* Sc₂Au₄ZnAl [P3̄m1, trigonal]: r2SCAN meta-GGA bulk modulus B0 127 GPa